DFT results

SrInGe (Pnma, no. 62) / r²SCAN / absorption of a small sphere in water (400 to 700 nm): 12 μm²/μm³ / absorption of a small sphere in water (700 to 1350 nm): 4.8 μm²/μm³
Ca₂MgAu₂Al₃ (Cm, no. 8) / r²SCAN / states at the Fermi level per eV per atom of its element (Ca 3d): 0.40 / states at the Fermi level per eV per atom of its element (Au 5d): 0.058 / states at the Fermi level per eV per atom of its element (Al 3p): 0.42
BaCu₂GeSe₄ (P3₁21, no. 152), N replacing Se (N(Se)), Wyckoff position 6c at (0.11, 0.77, 0.5) / r2SCAN+rVV10 with HSE06 band edges / transition level above valence band (0/-1): 0.52 eV / transition level below conduction band (0/-1): 1.15 eV
body-centered cubic W(111)/Cr₂O₃(0001) stack / r2SCAN+rVV10 / shortest distance across: 1.98 Å / interface dipole: 0.88 eV